Crystal; Space group; Theory; Result
ThCN; C2/m; HSE06; calculated band gap 2.39 eV
BaYSe2F; P4/mmm; r2SCAN+rVV10; "phonon cut-off frequency ν_max 527 cm-1; highest Γ-point LO phonon wavenumber 493 cm-1; ⟨ωph⟩ 141 cm-1; Debye temperature θD from the average phonon frequency 270 K; largest frequency gap in the phonon band structure 166 cm-1; zero-point vibrational energy (ZPVE) 26.2 meV/atom"